{"formula": "2H-tungsten diselenide", "case": "arsenic on the tungsten site", "xc": "r2SCAN+rVV10 with HSE06 band edges", "remark": "further charges may be stable", "number of unpaired electrons (q = 0)": 1, "number of unpaired electrons (q = -1)": 0.00}
{"formula": "cubic Ru₂ZnSb", "sg": "Fm-3m", "case": "99Ru Mössbauer parameters", "xc": "r2SCAN", "Ru isomer shift relative to Ru metal [mm/s]": -0.73, "eQV_zz(Ru) [mm/s]": 0.00}
{"formula": "Na2PdIn2O6", "sg": "C2/m", "xc": "r2SCAN", "energy above the hull (EAH) [meV/atom]": 31, "cohesive energy (E_coh) [eV per atom]": 4.06, "D_calc [g/cm³]": 5.53}
{"formula": "monoclinic C₈H₂₀F₄O₄Te", "sg": "P2₁", "xc": "r2SCAN+rVV10", "electron density-of-states effective mass [m_e]": 16, "effective density of states in the conduction band at 300 K [cm⁻³]": 1.6e+21, "gap to the next-higher conduction band [eV]": 0.00, "hole eff. mass [m_e]": 14, "density-of-states mass md* for holes [m_e]": 9.5, "valence band effective density of states Nv at 300 K [cm⁻³]": 7.3e+20}